First-principles data

crystal, symmetry, theory, interband contribution to ε_2 at 3 eV, interband contribution to ε_2 at 5 eV
Hf1 Ru6 Sc5, "Immm, orthorhombic", r²SCAN, 12, 12